DFT results

Cu1 Ge1 Si2 Sr2 [No. 69]
functional: r²SCAN
permittivity at 633 nm (ε1): 12
permittivity at 633 nm (ε2): 13